Q: What does DFT (r2SCAN) give for ScHSe (P-6m2, no. 187)?
A: The volume of the conventional unit cell (3 atoms) is 41.70 Å³ and the volume per atom is 13.90 Å³.

Q: What does DFT (r2SCAN) give for AlZn2Ta (P4/mmm, no. 123)?
A: The volume of the unit cell (4 atoms) is 59.60 Å³.